Simulation summary

At the r2SCAN+rVV10 level, Cs3Sc3Hf2S10 (Cm) shows a static dielectric constant of 14.
According to PET-OMat-S (machine-learned potential), YC6 (Pm-3m) (remark: without LO-TO splitting) has a highest zone-center phonon frequency of 1519 cm⁻¹.
At the r2SCAN+rVV10 level, LiInGeTe4 (Pc) shows a theoretical band gap of 1.1 eV.
According to r2SCAN+rVV10, CsScS2 (I-42d) has a density of 3.07 g/cm³, an energy above competing phases of 137 meV/atom and a cohesive energy of 4.65 eV/atom.
According to r2SCAN, K2S2O4ClF (Pm) (-1% uniaxial deformation along [100]) has a theoretical smallest direct gap of 2.033 eV.
In the lab, unstrained HfC (cubic (A1), Fm-3m) shows a resistivity of 37 μΩ cm. According to PBEsol, B1 HfC ((001) plane strained biaxially by +2%, remaining dimensions unchanged) has a resistivity at 300 K of 16 μΩ cm.
According to PBE0, delafossite InCuO2 (R-3m) has a theoretical smallest direct gap of 3.436 eV.
According to r2SCAN, LiSrAlAs2 (I-4m2) has a formation energy of -1.0 eV per atom.
At the r2SCAN level, RbICl (I4/mmm) shows an electronic permittivity of 3.24.
According to r2SCAN, CaPtSi (P21/c) has a formation energy of -1.0 eV per atom.
At the r2SCAN+rVV10 level, CrTeI (I41md) shows a net magnetic moment of 1.0 μB per atom.
According to r2SCAN, LaYAl2O6 (Pmc21) has a volume of 11 Å³ per atom.